With r2SCAN, we obtain for Zr3CN2 in P-3m1 a unit cell volume (Z = 1) of 74.46 Å³.